Calculated properties

## MoMnPd₄ in #123
DFT (r2SCAN) results
Mn NQCC (absolute value): 18.8 MHz
frequency of the uppermost Mn NQR line: 5.64 MHz

## HfPt₆Zn in #123
DFT (r2SCAN) results
Zn NQCC (absolute value): 1.78 MHz
frequency of the uppermost Zn NQR line: 0.534 MHz

## BaNi₆Al₁₂ in #166
DFT (r2SCAN) results
Ni NQCC (absolute value): 3.12 MHz
frequency of the uppermost Ni NQR line: 1.66 MHz

## Rh3GaAl2 in P4/mmm
DFT (r2SCAN) results
Al NQCC (absolute value): 0.543 MHz
frequency of the uppermost Al NQR line: 0.163 MHz

## SrY₃Zn₄ in #123
DFT (r2SCAN) results
Zn NQCC (absolute value): 3.72 MHz
frequency of the uppermost Zn NQR line: 1.06 MHz

## Na₄OI₂ in #139
DFT (r2SCAN) results
I NQCC (absolute value): 2.16 MHz
frequency of the uppermost I NQR line: 0.647 MHz

## MgBeO₂ in #33
DFT (r2SCAN) results
Be NQCC (absolute value): 0.117 MHz
frequency of the uppermost Be NQR line: 0.061 MHz

## TiVCAs in #187
DFT (r2SCAN) results
V NQCC (absolute value): 0.551 MHz
frequency of the uppermost V NQR line: 0.118 MHz
EFG tensor eigenvalue Vzz for C: 0.12 ×10²¹ V/m²
η of the EFG at C: 0.00